DFT results

[HSE06 + spin-orbit coupling] trigonal ZnMgSeS (P3m1, No. 156), conduction electrons: Seebeck coefficient S at T = 600 K and doping concentration 1e+18 cm⁻³ = -367 uV/K, Seebeck coefficient S at T = 600 K and doping concentration 1e+19 cm⁻³ = -181 uV/K, Seebeck coefficient S at T = 600 K and doping concentration 1e+20 cm⁻³ = -56 uV/K
[HSE06 + spin-orbit coupling] Na3Ir(NO2)6 (R-3m), holes: Seebeck coefficient S at T = 600 K and doping concentration 1e+18 cm⁻³ = 777 uV/K, Seebeck coefficient S at T = 600 K and doping concentration 1e+19 cm⁻³ = 579 uV/K, Seebeck coefficient S at T = 600 K and doping concentration 1e+20 cm⁻³ = 381 uV/K, Seebeck coefficient S at T = 600 K and doping concentration 1e+21 cm⁻³ = 183 uV/K
[r2SCAN + spin-orbit coupling] rhombohedral YLaO2 (R-3m, No. 166), conduction electrons (remark: The undoped crystal's own electrons and holes change the coefficient by 10 μV/K or more up to 10²⁰ per cm³ at 300 K, up to 10²¹ at 600 K and up to 10²¹ at 900 K, and the second set's often at heavier doping and lower temperature too. Those values hang on the overlap, and on giving electrons and holes the same relaxation time. r2SCAN can close a real gap. HSE06 gives these bands no gap): Seebeck coefficient S at T = 600 K and doping concentration 1e+18 cm⁻³ = -18 uV/K, Seebeck coefficient S at T = 600 K and doping concentration 1e+19 cm⁻³ = -19 uV/K, Seebeck coefficient S at T = 600 K and doping concentration 1e+20 cm⁻³ = -28 uV/K, Seebeck coefficient S at T = 600 K and doping concentration 1e+21 cm⁻³ = -66 uV/K
[HSE06 + spin-orbit coupling] monoclinic MoLaN3 (C2/c, No. 15), p-type conduction: Seebeck coefficient S at T = 600 K and doping concentration 1e+18 cm⁻³ = 790 uV/K, Seebeck coefficient S at T = 600 K and doping concentration 1e+19 cm⁻³ = 591 uV/K, Seebeck coefficient S at T = 600 K and doping concentration 1e+20 cm⁻³ = 394 uV/K, Seebeck coefficient S at T = 600 K and doping concentration 1e+21 cm⁻³ = 201 uV/K
[HSE06 + spin-orbit coupling] triclinic In2ZnTe2S2 (P1, No. 1), conduction electrons: Seebeck coefficient S at T = 600 K and doping concentration 1e+18 cm⁻³ = -366 uV/K, Seebeck coefficient S at T = 600 K and doping concentration 1e+19 cm⁻³ = -181 uV/K, Seebeck coefficient S at T = 600 K and doping concentration 1e+20 cm⁻³ = -81 uV/K
[r2SCAN + spin-orbit coupling] triclinic CaBaAs2O7 (P-1, No. 2), p-type conduction (remark: The holes are so heavy that they may hop rather than move in bands, which the calculation assumes): Seebeck coefficient S at T = 600 K and doping concentration 1e+18 cm⁻³ = 802 uV/K, Seebeck coefficient S at T = 600 K and doping concentration 1e+19 cm⁻³ = 604 uV/K, Seebeck coefficient S at T = 600 K and doping concentration 1e+20 cm⁻³ = 405 uV/K, Seebeck coefficient S at T = 600 K and doping concentration 1e+21 cm⁻³ = 206 uV/K
[r2SCAN + spin-orbit coupling] cubic ZrO2 (Fm-3m, No. 225), p-type conduction: Seebeck coefficient S at T = 600 K and doping concentration 1e+18 cm⁻³ = 722 uV/K, Seebeck coefficient S at T = 600 K and doping concentration 1e+19 cm⁻³ = 524 uV/K, Seebeck coefficient S at T = 600 K and doping concentration 1e+20 cm⁻³ = 328 uV/K, Seebeck coefficient S at T = 600 K and doping concentration 1e+21 cm⁻³ = 150 uV/K
[r2SCAN + spin-orbit coupling] HfB2O5 (P21/c), electrons: Seebeck coefficient S at T = 600 K and doping concentration 1e+18 cm⁻³ = -728 uV/K, Seebeck coefficient S at T = 600 K and doping concentration 1e+19 cm⁻³ = -530 uV/K, Seebeck coefficient S at T = 600 K and doping concentration 1e+20 cm⁻³ = -334 uV/K, Seebeck coefficient S at T = 600 K and doping concentration 1e+21 cm⁻³ = -155 uV/K
[HSE06 + spin-orbit coupling] orthorhombic ThCaBr6 (Pmma, No. 51), p-type conduction: Seebeck coefficient S at T = 600 K and doping concentration 1e+18 cm⁻³ = 609 uV/K, Seebeck coefficient S at T = 600 K and doping concentration 1e+19 cm⁻³ = 412 uV/K, Seebeck coefficient S at T = 600 K and doping concentration 1e+20 cm⁻³ = 219 uV/K, Seebeck coefficient S at T = 600 K and doping concentration 1e+21 cm⁻³ = 68 uV/K
[r2SCAN + spin-orbit coupling] rhombohedral AlLiK2H6 (R-3m, No. 166), conduction electrons: Seebeck coefficient S at T = 600 K and doping concentration 1e+18 cm⁻³ = -483 uV/K, Seebeck coefficient S at T = 600 K and doping concentration 1e+19 cm⁻³ = -288 uV/K, Seebeck coefficient S at T = 600 K and doping concentration 1e+20 cm⁻³ = -117 uV/K
[r2SCAN + spin-orbit coupling] tetragonal Bi2CdSr (I4/mmm, No. 139), p-type conduction (remark: The undoped crystal's own electrons and holes change the coefficient by 10 μV/K or more up to 10²⁰ per cm³ at 300 K, up to 10²¹ at 600 K and up to 10²¹ at 900 K, and the second set's often at heavier doping and lower temperature too. Those values, of which some even have their sign reversed, hang on the overlap, and on giving electrons and holes the same relaxation time. r2SCAN can close a real gap. HSE06 gives these bands no gap): Seebeck coefficient S at T = 600 K and doping concentration 1e+18 cm⁻³ = -85 uV/K, Seebeck coefficient S at T = 600 K and doping concentration 1e+19 cm⁻³ = -85 uV/K, Seebeck coefficient S at T = 600 K and doping concentration 1e+20 cm⁻³ = -82 uV/K, Seebeck coefficient S at T = 600 K and doping concentration 1e+21 cm⁻³ = 19 uV/K
[HSE06 + spin-orbit coupling] orthorhombic PdF4 (Fdd2, No. 43), p-type conduction (remark: The holes are so heavy that they may hop rather than move in bands, which the calculation assumes): Seebeck coefficient S at T = 600 K and doping concentration 1e+18 cm⁻³ = 848 uV/K, Seebeck coefficient S at T = 600 K and doping concentration 1e+19 cm⁻³ = 650 uV/K, Seebeck coefficient S at T = 600 K and doping concentration 1e+20 cm⁻³ = 452 uV/K, Seebeck coefficient S at T = 600 K and doping concentration 1e+21 cm⁻³ = 255 uV/K
[r2SCAN + spin-orbit coupling] cubic Li2O (Fm-3m, No. 225), conduction electrons: Seebeck coefficient S at T = 600 K and doping concentration 1e+18 cm⁻³ = -598 uV/K, Seebeck coefficient S at T = 600 K and doping concentration 1e+19 cm⁻³ = -400 uV/K, Seebeck coefficient S at T = 600 K and doping concentration 1e+20 cm⁻³ = -210 uV/K, Seebeck coefficient S at T = 600 K and doping concentration 1e+21 cm⁻³ = -68 uV/K
[r2SCAN + spin-orbit coupling] trigonal SrSiTeO6 (P312, No. 149), p-type conduction (remark: The holes are so heavy that they may hop rather than move in bands, which the calculation assumes): Seebeck coefficient S at T = 600 K and doping concentration 1e+18 cm⁻³ = 884 uV/K, Seebeck coefficient S at T = 600 K and doping concentration 1e+19 cm⁻³ = 686 uV/K, Seebeck coefficient S at T = 600 K and doping concentration 1e+20 cm⁻³ = 488 uV/K, Seebeck coefficient S at T = 600 K and doping concentration 1e+21 cm⁻³ = 289 uV/K
[r2SCAN + spin-orbit coupling] Cd(OH)2 (Cm), electrons: Seebeck coefficient S at T = 600 K and doping concentration 1e+18 cm⁻³ = -442 uV/K, Seebeck coefficient S at T = 600 K and doping concentration 1e+19 cm⁻³ = -249 uV/K, Seebeck coefficient S at T = 600 K and doping concentration 1e+20 cm⁻³ = -90 uV/K
[HSE06 + spin-orbit coupling] cubic RhKCs2F6 (Fm-3m, No. 225), p-type conduction (remark: The holes are so heavy that they may hop rather than move in bands, which the calculation assumes): Seebeck coefficient S at T = 600 K and doping concentration 1e+18 cm⁻³ = 834 uV/K, Seebeck coefficient S at T = 600 K and doping concentration 1e+19 cm⁻³ = 636 uV/K, Seebeck coefficient S at T = 600 K and doping concentration 1e+20 cm⁻³ = 437 uV/K, Seebeck coefficient S at T = 600 K and doping concentration 1e+21 cm⁻³ = 236 uV/K
[r2SCAN + spin-orbit coupling] CrW3O12 (P1), holes: Seebeck coefficient S at T = 600 K and doping concentration 1e+18 cm⁻³ = 822 uV/K, Seebeck coefficient S at T = 600 K and doping concentration 1e+19 cm⁻³ = 624 uV/K, Seebeck coefficient S at T = 600 K and doping concentration 1e+20 cm⁻³ = 426 uV/K, Seebeck coefficient S at T = 600 K and doping concentration 1e+21 cm⁻³ = 236 uV/K
[r2SCAN + spin-orbit coupling] monoclinic Pd3NiZrHf2As4 (Pm, No. 6), p-type conduction (remark: The undoped crystal's own electrons and holes change the coefficient by 10 μV/K or more up to 10²⁰ per cm³ at 300 K, up to 10²¹ at 600 K and up to 10²¹ at 900 K, and the second set's often at heavier doping and lower temperature too. Those values, of which some even have their sign reversed, hang on the overlap, and on giving electrons and holes the same relaxation time. r2SCAN can close a real gap. HSE06 gives these bands no gap): Seebeck coefficient S at T = 600 K and doping concentration 1e+18 cm⁻³ = 3 uV/K, Seebeck coefficient S at T = 600 K and doping concentration 1e+19 cm⁻³ = 3 uV/K, Seebeck coefficient S at T = 600 K and doping concentration 1e+20 cm⁻³ = 10 uV/K, Seebeck coefficient S at T = 600 K and doping concentration 1e+21 cm⁻³ = 41 uV/K
[r2SCAN + spin-orbit coupling] hexagonal InMgSm (P-62m, No. 189), p-type conduction (remark: The undoped crystal's own electrons and holes change the coefficient by 10 μV/K or more up to 10²⁰ per cm³ at 300 K, up to 10²¹ at 600 K and up to 10²¹ at 900 K, and the second set's often at heavier doping and lower temperature too. Those values, of which some even have their sign reversed, hang on the overlap, and on giving electrons and holes the same relaxation time. r2SCAN can close a real gap. In the DFT code and without spin-orbit coupling, HSE06 gives these bands no gap): Seebeck coefficient S at T = 600 K and doping concentration 1e+18 cm⁻³ = -26 uV/K, Seebeck coefficient S at T = 600 K and doping concentration 1e+19 cm⁻³ = -25 uV/K, Seebeck coefficient S at T = 600 K and doping concentration 1e+20 cm⁻³ = -22 uV/K, Seebeck coefficient S at T = 600 K and doping concentration 1e+21 cm⁻³ = 41 uV/K
[HSE06 + spin-orbit coupling] trigonal GaAgCaF6 (P-31c, No. 163), p-type conduction (remark: The holes are so heavy that they may hop rather than move in bands, which the calculation assumes): Seebeck coefficient S at T = 600 K and doping concentration 1e+18 cm⁻³ = 842 uV/K, Seebeck coefficient S at T = 600 K and doping concentration 1e+19 cm⁻³ = 644 uV/K, Seebeck coefficient S at T = 600 K and doping concentration 1e+20 cm⁻³ = 445 uV/K, Seebeck coefficient S at T = 600 K and doping concentration 1e+21 cm⁻³ = 246 uV/K
[HSE06 + spin-orbit coupling] orthorhombic Ti3GeO8 (C222, No. 21), conduction electrons: Seebeck coefficient S at T = 600 K and doping concentration 1e+18 cm⁻³ = -649 uV/K, Seebeck coefficient S at T = 600 K and doping concentration 1e+19 cm⁻³ = -451 uV/K, Seebeck coefficient S at T = 600 K and doping concentration 1e+20 cm⁻³ = -257 uV/K, Seebeck coefficient S at T = 600 K and doping concentration 1e+21 cm⁻³ = -82 uV/K
[HSE06 + spin-orbit coupling] Nb2NiSe2S4 (C2/m), electrons: Seebeck coefficient S at T = 600 K and doping concentration 1e+20 cm⁻³ = -5 uV/K
[HSE06 + spin-orbit coupling] CaGaGe (P63/mmc), electrons: Seebeck coefficient S at T = 600 K and doping concentration 1e+18 cm⁻³ = -32 uV/K, Seebeck coefficient S at T = 600 K and doping concentration 1e+19 cm⁻³ = -32 uV/K, Seebeck coefficient S at T = 600 K and doping concentration 1e+20 cm⁻³ = -33 uV/K, Seebeck coefficient S at T = 600 K and doping concentration 1e+21 cm⁻³ = -34 uV/K
[HSE06 + spin-orbit coupling] orthorhombic MnCsO4 (Pnma, No. 62), conduction electrons (remark: The electrons are so heavy that they may hop rather than move in bands, which the calculation assumes): Seebeck coefficient S at T = 600 K and doping concentration 1e+18 cm⁻³ = -826 uV/K, Seebeck coefficient S at T = 600 K and doping concentration 1e+19 cm⁻³ = -628 uV/K, Seebeck coefficient S at T = 600 K and doping concentration 1e+20 cm⁻³ = -430 uV/K, Seebeck coefficient S at T = 600 K and doping concentration 1e+21 cm⁻³ = -232 uV/K
[HSE06 + spin-orbit coupling] hexagonal BiNa3 (P6_3/mmc, No. 194), conduction electrons: Seebeck coefficient S at T = 600 K and doping concentration 1e+18 cm⁻³ = -53 uV/K, Seebeck coefficient S at T = 600 K and doping concentration 1e+19 cm⁻³ = -86 uV/K, Seebeck coefficient S at T = 600 K and doping concentration 1e+20 cm⁻³ = -41 uV/K
[HSE06 + spin-orbit coupling] HfTiS6 (Pm), electrons: Seebeck coefficient S at T = 600 K and doping concentration 1e+18 cm⁻³ = -618 uV/K, Seebeck coefficient S at T = 600 K and doping concentration 1e+19 cm⁻³ = -420 uV/K, Seebeck coefficient S at T = 600 K and doping concentration 1e+20 cm⁻³ = -225 uV/K, Seebeck coefficient S at T = 600 K and doping concentration 1e+21 cm⁻³ = -67 uV/K
[HSE06 + spin-orbit coupling] rhombohedral Mo2BaK2O8 (R-3m, No. 166), p-type conduction (remark: The holes are so heavy that they may hop rather than move in bands, which the calculation assumes): Seebeck coefficient S at T = 600 K and doping concentration 1e+18 cm⁻³ = 810 uV/K, Seebeck coefficient S at T = 600 K and doping concentration 1e+19 cm⁻³ = 612 uV/K, Seebeck coefficient S at T = 600 K and doping concentration 1e+20 cm⁻³ = 414 uV/K, Seebeck coefficient S at T = 600 K and doping concentration 1e+21 cm⁻³ = 223 uV/K
[HSE06 + spin-orbit coupling] BiAlO3 (Pmc21), holes: Seebeck coefficient S at T = 600 K and doping concentration 1e+18 cm⁻³ = 557 uV/K, Seebeck coefficient S at T = 600 K and doping concentration 1e+19 cm⁻³ = 361 uV/K, Seebeck coefficient S at T = 600 K and doping concentration 1e+20 cm⁻³ = 183 uV/K, Seebeck coefficient S at T = 600 K and doping concentration 1e+21 cm⁻³ = 109 uV/K
[HSE06 + spin-orbit coupling] YF3 (Cmcm), holes: Seebeck coefficient S at T = 600 K and doping concentration 1e+18 cm⁻³ = 860 uV/K, Seebeck coefficient S at T = 600 K and doping concentration 1e+19 cm⁻³ = 662 uV/K, Seebeck coefficient S at T = 600 K and doping concentration 1e+20 cm⁻³ = 464 uV/K, Seebeck coefficient S at T = 600 K and doping concentration 1e+21 cm⁻³ = 272 uV/K
[r2SCAN + spin-orbit coupling] orthorhombic Sr2GeO4 (Fddd, No. 70), p-type conduction: Seebeck coefficient S at T = 600 K and doping concentration 1e+18 cm⁻³ = 784 uV/K, Seebeck coefficient S at T = 600 K and doping concentration 1e+19 cm⁻³ = 585 uV/K, Seebeck coefficient S at T = 600 K and doping concentration 1e+20 cm⁻³ = 387 uV/K, Seebeck coefficient S at T = 600 K and doping concentration 1e+21 cm⁻³ = 188 uV/K
[r2SCAN + spin-orbit coupling] tetragonal SnMgCu2Se4 (I-4, No. 82), p-type conduction (remark: The undoped crystal's own electrons and holes change the coefficient by 10 μV/K or more up to 10¹⁸ per cm³ at 300 K, up to 10¹⁹ at 600 K and up to 10²⁰ at 900 K, and the second set's often at heavier doping and lower temperature too. Those values, of which some even have their sign reversed, hang on the gap, and on giving electrons and holes the same relaxation time. r2SCAN usually makes a gap too narrow. HSE06 gives these bands a gap of 0.93 eV): Seebeck coefficient S at T = 600 K and doping concentration 1e+18 cm⁻³ = -118 uV/K, Seebeck coefficient S at T = 600 K and doping concentration 1e+19 cm⁻³ = 315 uV/K, Seebeck coefficient S at T = 600 K and doping concentration 1e+20 cm⁻³ = 298 uV/K, Seebeck coefficient S at T = 600 K and doping concentration 1e+21 cm⁻³ = 137 uV/K
[r2SCAN + spin-orbit coupling] geikielite (TiMgO3), conduction electrons (remark: The electrons are so heavy that they may hop rather than move in bands, which the calculation assumes): Seebeck coefficient S at T = 600 K and doping concentration 1e+18 cm⁻³ = -876 uV/K, Seebeck coefficient S at T = 600 K and doping concentration 1e+19 cm⁻³ = -678 uV/K, Seebeck coefficient S at T = 600 K and doping concentration 1e+20 cm⁻³ = -480 uV/K, Seebeck coefficient S at T = 600 K and doping concentration 1e+21 cm⁻³ = -281 uV/K